## HfSe6TaZr (space group #8)
r²SCAN+rVV10 results
cell volume: 435.0 Å³
number of atoms in the cell: 18
volume per atom: 24.17 Å³

## Cd5Be2STe6 (space group Cm)
DFT (PBEsol) results
cell volume: 809.0 Å³
number of formula units Z: 2

## monoclinic gallium telluride (space group #12)
PET-MAD (a learned potential that was trained on r²SCAN), at its own relaxed structure and not DFT's results
cell volume (24 atoms): 759.6 Å³

## Li3Be2(PO4)F4 (space group I-4)
r2SCAN meta-GGA results
cell volume (Z = 4): 561.7 Å³